## BaZnAs$_{2}$O$_{7}$ (space group P2$_{1}$/c), p-type carriers
r2SCAN + spin-orbit coupling results
remark: The holes are so heavy that they may hop rather than move in bands, which the calculation assumes
maximum power factor divided by relaxation time at room temperature: 4.0 ×10¹⁰ W/(m K² s)
maximum power factor divided by relaxation time at 600 K: 4.5 ×10¹⁰ W/(m K² s)
maximum power factor divided by relaxation time at 900 K: 4.5 ×10¹⁰ W/(m K² s)

## orthorhombic inverse perovskite Sr$_{3}$SiO, p-type carriers
r2SCAN + spin-orbit coupling results
remark: The undoped crystal's own electrons and holes change the coefficient by 10 μV/K or more up to 10¹⁸ per cm³ at 600 K and up to 10¹⁹ at 900 K, and the second set's often at heavier doping and lower temperature too. Those values hang on the gap, and on giving electrons and holes the same relaxation time. r2SCAN usually makes a gap too narrow. HSE06 gives these bands a gap of 0.71 eV
maximum power factor divided by relaxation time at room temperature: 8.8 ×10¹⁰ W/(m K² s)
maximum power factor divided by relaxation time at 600 K: 22 ×10¹⁰ W/(m K² s)
maximum power factor divided by relaxation time at 900 K: 32 ×10¹⁰ W/(m K² s)

## ZrAsO$_{4}$ (space group Cm), electron transport
HSE06 + spin-orbit coupling results
maximum power factor divided by relaxation time at room temperature: 14 ×10¹⁰ W/(m K² s)
maximum power factor divided by relaxation time at 600 K: 28 ×10¹⁰ W/(m K² s)
maximum power factor divided by relaxation time at 900 K: 32 ×10¹⁰ W/(m K² s)

## SrZnPF (space group P4/nmm), electron transport
HSE06 + spin-orbit coupling results
maximum S²σ/τ at 900 K for abs(S) ≥ 100 μV/K: 17 ×10¹⁰ W/(m K² s)

## CuGa(SO$_{4}$)$_{2}$ (space group C2/m), electron transport
HSE06 + spin-orbit coupling results
maximum S²σ/τ at 900 K for abs(S) ≥ 100 μV/K: 17 ×10¹⁰ W/(m K² s)

## InIrSe$_{3}$ (space group R$\bar{3}$), electron transport
r2SCAN + spin-orbit coupling results
remark: The undoped crystal's own electrons and holes change the coefficient by 10 μV/K or more up to 10¹⁹ per cm³ at 600 K and up to 10¹⁹ at 900 K, and the second set's often at heavier doping and lower temperature too. Those values hang on the gap, and on giving electrons and holes the same relaxation time. r2SCAN usually makes a gap too narrow. HSE06 gives these bands a gap of 0.73 eV
maximum power factor divided by relaxation time at room temperature: 8.5 ×10¹⁰ W/(m K² s)
maximum power factor divided by relaxation time at 600 K: 20 ×10¹⁰ W/(m K² s)
maximum power factor divided by relaxation time at 900 K: 30 ×10¹⁰ W/(m K² s)

## RbCaH$_{3}$ (space group Pm$\bar{3}$m), p-type carriers
r2SCAN + spin-orbit coupling results
maximum power factor divided by relaxation time at room temperature: 30 ×10¹⁰ W/(m K² s)
maximum power factor divided by relaxation time at 600 K: 37 ×10¹⁰ W/(m K² s)
maximum power factor divided by relaxation time at 900 K: 34 ×10¹⁰ W/(m K² s)

## GeAsP (space group P2$_{1}$), electron transport
r2SCAN + spin-orbit coupling results
remark: The undoped crystal's own electrons and holes change the coefficient by 10 μV/K or more up to 10¹⁸ per cm³ at 900 K, and the second set's often at heavier doping and lower temperature too. Those values hang on the gap, and on giving electrons and holes the same relaxation time. r2SCAN usually makes a gap too narrow. HSE06 gives these bands a gap of 1.42 eV
maximum power factor divided by relaxation time at room temperature: 8.9 ×10¹⁰ W/(m K² s)
maximum power factor divided by relaxation time at 600 K: 30 ×10¹⁰ W/(m K² s)
maximum power factor divided by relaxation time at 900 K: 60 ×10¹⁰ W/(m K² s)

## Ag$_{2}$InAlSe$_{4}$ (space group I$\bar{4}$), p-type carriers
r2SCAN + spin-orbit coupling results
remark: The undoped crystal's own electrons and holes change the coefficient by 10 μV/K or more up to 10¹⁸ per cm³ at 900 K, and the second set's often at heavier doping and lower temperature too. Those values hang on the gap, and on giving electrons and holes the same relaxation time. r2SCAN usually makes a gap too narrow. HSE06 gives these bands a gap of 1.57 eV
maximum S²σ/τ at room temperature for abs(S) ≥ 100 μV/K: 15 ×10¹⁰ W/(m K² s)

## Ag$_{2}$HgSiO$_{4}$ (space group Fmm2), p-type carriers
HSE06 + spin-orbit coupling results
maximum power factor divided by relaxation time at room temperature: 16 ×10¹⁰ W/(m K² s)
maximum power factor divided by relaxation time at 600 K: 31 ×10¹⁰ W/(m K² s)
maximum power factor divided by relaxation time at 900 K: 36 ×10¹⁰ W/(m K² s)

## CsCa(CO$_{3}$)F (space group P$\bar{6}$2m), p-type carriers
HSE06 + spin-orbit coupling results
remark: The holes are so heavy that they may hop rather than move in bands, which the calculation assumes
maximum power factor divided by relaxation time at room temperature: 4.7 ×10¹⁰ W/(m K² s)
maximum power factor divided by relaxation time at 600 K: 3.8 ×10¹⁰ W/(m K² s)
maximum power factor divided by relaxation time at 900 K: 2.8 ×10¹⁰ W/(m K² s)

## Zn$_{2}$SeS (space group P3m1), electron transport
r2SCAN + spin-orbit coupling results
maximum power factor divided by relaxation time at room temperature: 1.7 ×10¹⁰ W/(m K² s)
maximum power factor divided by relaxation time at 600 K: 4.6 ×10¹⁰ W/(m K² s)
maximum power factor divided by relaxation time at 900 K: 8.1 ×10¹⁰ W/(m K² s)

## BaCuGaF$_{6}$ (space group C2), p-type carriers
r2SCAN + spin-orbit coupling results
remark: The holes are so heavy that they may hop rather than move in bands, which the calculation assumes
maximum power factor divided by relaxation time at room temperature: 5.4 ×10¹⁰ W/(m K² s)
maximum power factor divided by relaxation time at 600 K: 3.9 ×10¹⁰ W/(m K² s)
maximum power factor divided by relaxation time at 900 K: 2.9 ×10¹⁰ W/(m K² s)

## SrGa2O4 (space group P21/c), electrons
r2SCAN + spin-orbit coupling results
maximum power factor divided by relaxation time at room temperature: 2.5 ×10¹⁰ W/(m K² s)
maximum power factor divided by relaxation time at 600 K: 7.0 ×10¹⁰ W/(m K² s)
maximum power factor divided by relaxation time at 900 K: 13 ×10¹⁰ W/(m K² s)

## SrS$_{3}$ (space group Aea2), p-type carriers
r2SCAN + spin-orbit coupling results
maximum power factor divided by relaxation time at room temperature: 3.5 ×10¹⁰ W/(m K² s)
maximum power factor divided by relaxation time at 600 K: 9.5 ×10¹⁰ W/(m K² s)
maximum power factor divided by relaxation time at 900 K: 17 ×10¹⁰ W/(m K² s)

## MgSnTeO$_{6}$ (space group P321), electron transport
r2SCAN + spin-orbit coupling results
maximum power factor divided by relaxation time at room temperature: 2.4 ×10¹⁰ W/(m K² s)
maximum power factor divided by relaxation time at 600 K: 6.5 ×10¹⁰ W/(m K² s)
maximum power factor divided by relaxation time at 900 K: 12 ×10¹⁰ W/(m K² s)